Compound  Space group  System  Theory  Result
Ru3ZnGa2  P4/mmm  -  HSE06  bulk elastic modulus 213 GPa
Au2CuAgIn8  I4/mmm  -  BEEF-vdW  volume 25.5 A^3/atom
PtNi2Te3S3  R3  -  PBEsol+DMFT  largest persistent d-electron local moment in the paramagnet 0.093 μ_B; largest instantaneous d-electron local moment 1.055 μ_B; quasiparticle mass enhancement 1.128
LaFeO3  Cmcm  -  HSE06  calculated VBM–CBM gap 3.14 eV
Zr2TiNb2N5 (110) surface  I4mm  d_slab = 6.6 Å  HSE06  calculated VBM–CBM gap 0.00 eV
Mn3Cr2Si3O12 garnet  -  -  HSE06  largest sphere-integrated Mn moment magnitude 4.40 μ_B; largest sphere-integrated Cr moment magnitude 2.47 μ_B
Ag(XeF2)2(PF6)  I4/mcm  -  r2SCAN+SOC  intrinsic S at T = 900 K (DOS scattering model) 340 μV/K
Sc3Rh4Sb  R-3m  -  r²SCAN  calculated band gap with SOC 0.00 eV